Calculations on Ta3NbN5 (Cm, No. 8) with PBEsol+DMFT yield a linear specific heat coefficient γ of 3.726 mJ/(mol K²).
With r²SCAN, we obtain for Y8IrGa2 (C2/m, No. 12) an energy above hull (E_hull) of 73 meV/atom, an atomization energy per atom of 4.60 eV per atom, a DOS(EF) of 0.64 per eV per atom, an unrenormalised electronic heat capacity coefficient of 16.7 mJ/(mol K²), a density of 5.86 g/cc and a formation energy E_f calculated with spin–orbit coupling (SOC) of -0.439 eV per atom.
Calculations on ordered Ba0.75Sr1.25CuCoO6 (Cm, No. 8) with r²SCAN+U yield an energy above hull (E_hull) of 138 meV/atom, a DOS(EF) of 0.40 per eV per atom, an unrenormalised electronic heat capacity coefficient of 9.4 mJ/(mol K²) and a density of 6.08 g/cc.
With r²SCAN, we obtain for HfNiRhPt (Pmmm, No. 47) an energy above hull (E_hull) of 0.0 meV/atom, an atomization energy per atom of 6.41 eV per atom, a DOS(EF) of 0.42 per eV per atom, an unrenormalised electronic heat capacity coefficient of 4.00 mJ/(mol K²), a density of 15.16 g/cc and a formation energy E_f calculated with spin–orbit coupling (SOC) of -0.869 eV per atom.
Calculations on YZn5 (P6/mmm, No. 191) with r²SCAN yield an isochoric heat capacity CV at T = 50 K of 53.4 J/(mol K), an isochoric heat capacity CV at T = 100 K of 106.8 J/(mol K), an isochoric heat capacity CV at T = 200 K of 136.2 J/(mol K), an isochoric heat capacity CV at T = 298 K of 143.4 J/(mol K), an isochoric heat capacity CV at T = 600 K of 148.2 J/(mol K) and an isochoric heat capacity CV at T = 1000 K of 148.8 J/(mol K).
With r²SCAN+rVV10, we obtain for CaYbAsCl (R3m, No. 160) an energy above hull (E_hull) of 57 meV/atom, an atomization energy per atom of 4.12 eV per atom, a DOS(EF) of 0.38 per eV per atom, an unrenormalised electronic heat capacity coefficient of 3.56 mJ/(mol K²), a density of 5.36 g/cc and a formation energy E_f calculated with spin–orbit coupling (SOC) of -1.904 eV per atom.
With PBEsol+DMFT, we obtain for TiIr (P4/mmm, No. 123) a linear specific heat coefficient γ of 5.598 mJ/(mol K²).
With PET-OMAD-S (machine-learned potential), we obtain for MgBeSn2As4 (I-4, No. 82) a wavenumber of the lowest-lying optical phonon at the Brillouin zone centre (negative if imaginary) of 63.11 1/cm, a linear CTE α_avg (300 K) of 4.517 ×10⁻⁶ K⁻¹, an average Grüneisen parameter at 300 K of 0.491, a molar heat capacity at constant pressure and 300 K of 181.52 J/(mol K) and an entropy at 298.15 K of 263.84 J/(mol K).